DFT results

According to HSE06, lithium europium fluoride (LiEuF₃) [Pm-3m] has a band gap by HSE06 of 3.48 eV.

At the HSE06 level, Cr₂Th₃P₂O₄ [I4/mmm] shows a band gap by HSE06 of 0.10 eV.